* tetragonal NdTeSe<sub>2</sub>O (space group P4/nmm): DFT-PBEsol (remark: another spin order may be lower) net magnetic moment 2.91 μB/formula unit
* monoclinic Co<sub>2</sub>P<sub>2</sub>O<sub>7</sub> (space group C2/m): DFT-HSE06 (remark: other calculations of this phase find no net moment) net magnetic moment 6.00 μB/formula unit
* cubic Ce-Sn compound Ce<sub>3</sub>Sn (space group Pm-3m): DFT-PBE net magnetic moment 2.08 μB/formula unit
* tetragonal cobalt nickel germanide CoNi<sub>2</sub>Ge<sub>3</sub> (space group P4/mmm): LAK (remark: another spin order may be lower) net magnetic moment 1.06 μB/formula unit
* orthorhombic niobium molybdenum vanadium sulfide NbMoV<sub>2</sub>S<sub>8</sub> (space group Pmmm): DFT-PBE (remark: another spin order may be lower) net magnetic moment 1.11 μB/formula unit
* tetragonal silver magnesium aluminum sulfide AgMg<sub>2</sub>AlS<sub>4</sub> (space group I-42m): r2SCAN+rVV10 net magnetic moment 0.00 μB/formula unit
* FeCr2O4 (space group I41/amd): r2SCAN+U+rVV10 net magnetic moment 2.00 μB/formula unit
* monoclinic rubidium thallium cobalt bromide RbTlCoBr<sub>4</sub> (space group P2<sub>1</sub>/m): r2SCAN+U+rVV10 net magnetic moment 0.00 μB/formula unit
* rhombohedral lithium ruthenium bismuth oxide LiRuBi<sub>2</sub>O<sub>6</sub> (space group R3): rVV10 (remark: not the ground state) net magnetic moment 2.98 μB/formula unit
* NpN (space group Fm-3m): PBEsol+SOC (remark: another spin order may be lower) net magnetic moment 2.23 μB/formula unit
* orthorhombic barium strontium aluminum oxide BaSrAl<sub>4</sub>O<sub>8</sub> (space group Imm2): DFT-r2SCAN net magnetic moment 0.00 μB/formula unit
* triclinic Hf<sub>15</sub>BiAcSr<sub>15</sub>O<sub>48</sub> (space group P1): r2SCAN0 net magnetic moment 0.00 μB/formula unit